Calculated properties

1. MgHgO2 (space group R-3m), (01-12) surface: r²SCAN surface energy γ 0.51 J m⁻²
2. orthorhombic KAs (space group No. 19), (001)-oriented surface, t_film = 17.3 Å: r2SCAN+D3(BJ) surface energy γ 0.34 J m⁻²
3. Y3Mg2Ir2PdZn (space group Amm2), (010) surface, ending in Y over Ir: r²SCAN surface energy γ 1.30 J m⁻²
4. rhombohedral Ag3Au2Sn (space group No. 155), (10-11)-oriented surface: r²SCAN surface energy γ 0.74 J m⁻²